First-principles data

Task: estimate the r2SCAN result for Ho3Pt4 (R-3, #148).
Answer: modulus of elasticity in shear 34 GPa and elastic modulus 93 GPa

Task: estimate the r2SCAN result for Ba2Mg(BO3)2 (R-3m, #166).
Answer: enthalpy of formation -3.02 eV per atom

Task: estimate the r2SCAN result for Ni2Zn3Sn2 (P63/mmc).
Answer: partial DOS of Ni 3d states at EF per eV and Ni atom 0.29, partial DOS of Zn 3d states at EF per eV and Zn atom 0.007, partial DOS of Sn 5s states at EF per eV and Sn atom 0.048 and partial DOS of Sn 5p states at EF per eV and Sn atom 0.30

Q: What does r2SCAN+rVV10 give for AuSb3S (P2_1/m, #11)?
A: The spectral width of the hyperbolic regime is 0.00 eV and the average interband ε₂ between 800 and 2500 nm is 58.

Q: What does PBEsol give for TaPd (P4/nmm, #129) (-1.5% isotropic strain within the (001) plane)?
A: The lowest optical phonon frequency at Γ (imaginary shown as negative) is 135.2 1/cm.

Task: estimate the r2SCAN result for KLiSe (P4/nmm, #129).
Answer: electron effective mass m* 0.31 m_e

Task: estimate the r2SCAN result for Cu2CdSiSe3S (Cm, #8).
Answer: modulus of elasticity in shear 27.2 GPa, elastic modulus 72.4 GPa, transverse contraction ratio 0.33, calculated density 5.18 g/cc, bulk modulus (K) 70.2 GPa and A^U 0.84

Q: What does r2SCAN+rVV10 with HSE06 band edges give for the cubic TaC(100)/α-Al4SiC4(10-10) interface (remark: this method failed a lab check: a barrier's change between two metals on one substrate)?
A: The n-type SBH is 0.70 eV and the p-type SBH is 1.24 eV.

Q: What does HSE06 give for Ca3CdO4 (Pm-3m, #221)?
A: The theoretical band gap is 2.62 eV.

Q: What does r2SCAN give for CuNiSe3 (C2/m, #12)?
A: The mean Cu Bader volume is 13.1 Å³, the mean Ni Bader volume is 10.6 Å³ and the mean Se Bader volume is 23.2 Å³.

Task: estimate the SevenNet-0 (machine-learned potential) result for Fe3CoNi (P4mm, #99).
Answer: lowest optical phonon frequency at Γ (imaginary shown as negative) 52.16 1/cm

Task: estimate the r2SCAN result for La5B4N9 (Pbcm, #57).
Answer: enthalpy of formation -1.57 eV per atom

Task: estimate the r2SCAN result for Ba2RhPtGa (P4/nmm).
Answer: wavelength of the reflectance dip 720 nm and reflectivity at the dip wavelength 34 %

Task: estimate the PET-MAD-S 1.6 (machine-learned potential) result for SrAuGa2Sn (Imm2, #44).
Answer: lowest optical phonon frequency at Γ (imaginary shown as negative) 27.99 1/cm

Q: What does r2SCAN give for CoNiGa2 (Fm-3m, #225)?
A: The single-crystal elastic constant C11 is 236 GPa, the single-crystal elastic constant C12 is 140 GPa and the single-crystal elastic constant C44 is 107 GPa.

Task: estimate the r2SCAN result for pyrochlore Nd2Zr2O7.
Answer: ΔE(VB1–VB2) 0.00 eV